Ta3V2CN4 (P3m1, no. 156)
functional: PBEsol
volume of the conventional unit cell (10 atoms): 99.14 Å³

Hf3Ge2 (P4/mbm, no. 127)
functional: LDA
volume of the conventional unit cell: 178.0 Å³
number of atoms in the cell: 10

MnCoNi6 (C2/m)
functional: MACE-MPA-0 (machine-learned potential)
volume of the conventional unit cell (Z = 2): 179.4 Å³

Li2SbVO6 (R-3, no. 148)
functional: PET-MAD-S 1.6 (machine-learned potential)
volume of the conventional unit cell (hexagonal axes): 290.8 Å³
number of atoms in the cell: 30
volume per atom: 9.693 Å³